CdCu2GeTeSe3 (Cm), holes; r2SCAN + SOC (remark: The undoped crystal's own electrons and holes change the coefficient by 10 μV/K or more up to 10¹⁸ per cm³ at 300 K, up to 10¹⁹ at 600 K and up to 10²⁰ at 900 K, and the second set's often at heavier doping and lower temperature too. Those values, of which some even have their sign reversed, hang on the gap, and on giving electrons and holes the same relaxation time. r2SCAN usually makes a gap too narrow. HSE06 gives these bands a gap of 0.72 eV); peak relaxation-time-normalized power factor at 300 K with S at least 100 μV K⁻¹ in absolute value 6.8 ×10¹⁰ W/(m K² s)